First-principles data

## Ba2LaGeSe5 [Cmc21]
r²SCAN+rVV10 results
second-order elastic constant C44: 15.6 GPa
second-order elastic constant C55: 28.4 GPa
second-order elastic constant C66: 22.7 GPa

## orthorhombic Co2Ta11Se8 [Pnnm, orthorhombic]
r²SCAN results
second-order elastic constant C44: 52.6 GPa
second-order elastic constant C55: 43.4 GPa
second-order elastic constant C66: 54.7 GPa

## orthorhombic AgRhSnS4 [Imma, orthorhombic]
r²SCAN results
second-order elastic constant C44: 41.7 GPa
second-order elastic constant C55: 45.9 GPa
second-order elastic constant C66: 23.6 GPa

## monoclinic Mo2NiP [C2/m, monoclinic]
r²SCAN results
second-order elastic constant C11: 439 GPa
second-order elastic constant C12: 214 GPa
second-order elastic constant C13: 163 GPa
second-order elastic constant C22: 386 GPa
second-order elastic constant C23: 192 GPa
second-order elastic constant C33: 420 GPa

## orthorhombic Li2BeCl4 [Pnma, orthorhombic]
r²SCAN results
second-order elastic constant C44: 16.1 GPa
second-order elastic constant C55: 14.4 GPa
second-order elastic constant C66: 14.4 GPa

## MgHgSe2 [Pmn21]
r²SCAN+rVV10 and r²SCAN results
second-order elastic constant C11: 77.1 GPa
second-order elastic constant C12: 32.3 GPa
second-order elastic constant C13: 47.1 GPa
second-order elastic constant C22: 74.8 GPa
second-order elastic constant C23: 44.7 GPa
second-order elastic constant C33: 61.5 GPa

## Y3Ag [P4/mmm]
r²SCAN results
second-order elastic constant C11: 91.0 GPa
second-order elastic constant C12: 24.5 GPa
second-order elastic constant C13: 33.6 GPa
second-order elastic constant C33: 79.0 GPa
second-order elastic constant C44: 36.6 GPa
second-order elastic constant C66: 25.4 GPa

## monoclinic MoP4O12 [C2/c, monoclinic]
r²SCAN+U results
second-order elastic constant C46: -15.8 GPa

## hexagonal Y2MnIr3 [P63/mmc, hexagonal]
r²SCAN results
second-order elastic constant C11: 287 GPa
second-order elastic constant C12: 114 GPa
second-order elastic constant C13: 107 GPa
second-order elastic constant C33: 283 GPa
second-order elastic constant C44: 37.5 GPa

## tetragonal CaFeZnP [P4/nmm, tetragonal]
r²SCAN results
second-order elastic constant C11: 106 GPa
second-order elastic constant C12: 35.5 GPa
second-order elastic constant C13: 35.4 GPa
second-order elastic constant C33: 83.4 GPa
second-order elastic constant C44: 11.8 GPa
second-order elastic constant C66: 48.9 GPa

## Y2Ir2Zn [C2/c]
r²SCAN results
second-order elastic constant C46: 11.5 GPa

## D-type erbium disilicate
r²SCAN results
second-order elastic constant C46: -33.4 GPa